DFT results

| formula | method | cell volume V (hexagonal axes) [Å³] | number of atoms in the cell |
|---|---|---|---|
| rhombohedral lanthanum manganese oxide | MACE-MPA-0 (machine-learned potential) | 376.0 | 30 |